Calculations on C11H9FN2O3 (P-1) with r2SCAN+rVV10 yield a unit-cell volume (52 atoms) of 482.0 Å³.

With r2SCAN+rVV10, we obtain for Ge2SiP4 (#55) a volume of the conventional unit cell of 1228 Å³ and a number of formula units Z of 8.

Calculations on SbAsI4Br2 (#1) with r2SCAN+rVV10 yield a cell volume of 303.8 Å³, a number of atoms in the cell of 8 and a volume per atom of 37.97 Å³.

Calculations on PbSi3C2Ge2 (#156) with rev-vdW-DF2 yield a unit-cell volume (Z = 1) of 133.4 Å³.

Calculations on ZnGaNO (#26) with DFT-HSE06 yield a unit cell volume (8 atoms) of 93.94 Å³.

With SevenNet-l3i5 (machine-learned potential), we obtain for VWNi8 (#47) a unit-cell volume of 114.2 Å³ and a number of atoms in the cell of 10.

With DFT (LDA), we obtain for Rb2NaInCl4 (#10) a unit cell volume of 231.7 Å³, a number of atoms in the cell of 8 and a volume per atom of 28.97 Å³.

With DFT-r2SCAN, we obtain for FeZn2Al3Ga3 (#189) a volume of the unit cell of 134.5 Å³, a number of formula units Z of 1 and a volume per atom of 14.94 Å³.